First-principles data

We ran the study of a defect in HSE06 (with r2SCAN's lattice and size correction) on S_Sn in Ti3Sn2O10 in Cmm2, orthorhombic and found that its defect's donor level by HSE06, below the conduction-band bottom is 1.77 eV and its defect's deepest level by HSE06, from the nearer band edge is 1.66 eV.

We ran r2SCAN+rVV10 with HSE06 band edges on the tetragonal PbTiO3 (210)/MoSi2-type OsAl2 (110) interface and found that its valence offset (film less substrate) is -2.00 eV and its conduction offset (film less substrate) is -0.17 eV.

When NdRhCu in Imma, orthorhombic is calculated with anisotropic Eliashberg theory in r2SCAN, the superconducting temperature by anisotropic Eliashberg theory in r2SCAN, with any correction for spin-orbit coupling is 0.0 K.

We ran HSE06+SOC on holes in Th2N2Te in I4/mmm and found that its highest power factor over relaxation time (with a coefficient of at least 100 microvolt per K, 300 K) is 2.9 ×10¹⁰ W/(m K² s) and its highest power factor over relaxation time (with a coefficient of at least 100 microvolt per K, 600 K) is 23 ×10¹⁰ W/(m K² s).

When Zr2MoNi in P4/mmm, tetragonal is calculated with r2SCAN meta-GGA, the interband ε2 (3 eV) is 20 and the interband ε2 (5 eV) is 13.

When K7O2I2Cl in I4/mmm is calculated with r2SCAN+rVV10, the electron density of states mass is 0.40 m_e, the effective density of conduction states at 300 K is 6.5e+18 per cm³, the distance to the next conduction band is 0.78 eV, the hole mass is 2.0 m_e, the hole density of states mass is 5.3 m_e and the effective density of valence states at 300 K is 3.1e+20 per cm³.

We ran r2SCAN meta-GGA on the (101) surface of Cu2InAlSe4 in I-4, tetragonal (terminated by Se over In, Se and Al and, on the other side, terminated by Cu over Se) and found that its mean surface energy is 0.43 J/m² and its mean tensile surface stress averaged over directions is 0.1 N/m.

When YScSi2 in Amm2 is calculated with r2SCAN meta-GGA, the mean Bader charge (Y) is 1.51 e, the mean Bader charge (Sc) is 1.46 e and the mean Bader charge (Si) is -1.49 e.

When Sr2IrGa3 in P6_3/mmc, hexagonal is calculated with r2SCAN meta-GGA, the states at the Fermi level per eV per atom of its element (Sr 4d) is 0.33, the states at the Fermi level per eV per atom of its element (Ir 5d) is 0.44, the states at the Fermi level per eV per atom of its element (Ga 4s) is 0.031 and the states at the Fermi level per eV per atom of its element (Ga 4p) is 0.41.

When ZnInAlTe4 in I-4, tetragonal is calculated with r2SCAN+rVV10 and r2SCAN, the mean longitudinal polar phonon is 24 meV.

We ran r2SCAN meta-GGA on Mn2Os(CN)6 (manganese hexacyanoosmate(II)) in P-31m, trigonal (calculated at 300 K) and found that its lattice thermal conductivity within one 100 nm grain (a) is 1.9 W/(m K) and its lattice thermal conductivity within one 100 nm grain (b) is 1.9 W/(m K).

We ran r2SCAN+rVV10 with HSE06 band edges on Eu on Bi's site in Ba2BiInS5 in Cmc21 and found that its zero phonon line (hole capture at charge -1) is 1.23 eV, its relaxation energy (hole capture at charge -1) is 0.30 eV, its mean phonon energy (hole capture at charge -1) is 26 meV, its lower bound on the Huang Rhys factor (hole capture at charge -1) is 11.6, its classical barrier to nonradiative capture (hole capture at charge -1) is 0.71 eV and its emission peak if radiative (hole capture at charge -1) is 0.93 eV.

We ran r2SCAN with HSE06 band edges on V_Si in Ca3In2Si3O12 in Ia-3d, cubic (remark: further charges may be stable) and found that its emission width at 300 K (hole capture at charge -1) is 0.77 eV.

We ran r2SCAN meta-GGA on Pt3CuSi5 in C2/c and found that its interband ε2 (3 eV) is 9.5 and its interband ε2 (5 eV) is 9.2.

When Ag3Cr2TiSe6 in C2/m is calculated with r2SCAN meta-GGA, the net magnetic moment is 0.42 μB per atom.

When Ba2AgSi3 in Fddd is calculated with r2SCAN meta-GGA, the mean Bader basin volume (Ba) is 27.9 Å³, the mean Bader basin volume (Ag) is 26.0 Å³ and the mean Bader basin volume (Si) is 26.0 Å³.

When tetragonal TaO2 (100)/hexagonal Li3P (10-10), fit 2 is calculated with r2SCAN+rVV10 (remark: this method failed a lab check: work of separation), the work of separation is 1.14 J/m².

When As2Se3 in C2/m is calculated with r2SCAN's bands fitted to HSE06's (with spin-orbit coupling), the band gap of the bands used, in HSE06 with spin-orbit coupling is 1.03 eV.

When the rhombohedral Bi2Te2Se (0001)/hexagonal BN (0001) interface is calculated with r2SCAN+rVV10 with HSE06 band edges, the valence offset (film less substrate) is 1.37 eV.

When Fr4HBr3 in Cmmm, orthorhombic is calculated with r2SCAN+rVV10, the mean electron effective mass is 0.86 electron masses.

When SrPtO3 in Cmcm is calculated with evGW@r2SCAN, the calculated band gap is 3.29 eV.

When Mg2SnSiN4 in I-42m, tetragonal (uniaxial strain ∥ [100]: -4.5%) is calculated with HSE06+BSE, the refractive index at 589 nm with excitons is 2.322.

When Ca6In2NS in Fm-3m, cubic is calculated with r2SCAN+rVV10, the energy above hull is 47 meV/atom, the cohesive energy is 3.68 eV/atom and the density is 3.21 g/cm³.

We ran r2SCAN meta-GGA on TiTa4S8 in P63/mmc and found that its elastic constant (C11) is 219 GPa, its elastic constant (C12) is 58.3 GPa, its elastic constant (C13) is 29.3 GPa, its elastic constant (C33) is 114 GPa and its elastic constant (C44) is 56.8 GPa.

We ran r2SCAN meta-GGA on Au2NbAl in P4/mmm and found that its mean Bader charge (Au) is -1.46 e, its mean Bader charge (Nb) is 1.08 e and its mean Bader charge (Al) is 1.84 e.

We ran r2SCAN meta-GGA on V_O^{0} in BaTm2O4 in Pnma, orthorhombic (O-rich chemical potential, lattice site 4c, frac. coords. [0.29, 0.25, 0.85]) and found that its unrelaxed formation energy is 7.28 eV and its change of net moment without 4f moments is 0.0 μB.

When C11H10Cl2N2O4 in P-1 is calculated with r2SCAN+rVV10, the energy above hull is 280 meV/atom, the cohesive energy is 4.88 eV/atom and the density is 1.67 g/cm³.

When the (001) surface of Mg2Cd2TeSe3 in C2, monoclinic (terminated by half a layer of Cd over Se, from the bulk band edges) is calculated with r2SCAN+rVV10, the surface electron affinity is 4.43 eV.

When MgZnSeS in P3m1, trigonal is calculated with r2SCAN meta-GGA, the strongest Raman line is 73 cm-1, the strongest Raman line percent of area is 72, the strongest Raman line efficiency is 51 ×10⁻⁹ per cm per sr, the total Raman efficiency is 71 ×10⁻⁹ per cm per sr and the mean electronic permittivity is 4.92.

When V2Ni5Ru in Pbam, orthorhombic is calculated with r2SCAN meta-GGA, the states at the Fermi level per eV per atom of its element (V 3d) is 0.85, the states at the Fermi level per eV per atom of its element (Ni 3d) is 0.24 and the states at the Fermi level per eV per atom of its element (Ru 4d) is 0.15.

We ran r2SCAN+rVV10 on monolayer MoSSe (Se side down) on Fe(110) and found that its unrelaxed work of separation is 1.39 J/m², its spacing is 2.31 Å, its work function of the contact is 5.06 eV and its change of vacuum level on adding the sheet is 0.157 eV.

We ran r2SCAN+rVV10 on cubic CdSe (110)/rhombohedral RbLuO2 (10-14) and found that its work of separation is 0.483 J/m², its shortest distance across is 2.16 Å and its interface dipole is 1.61 eV.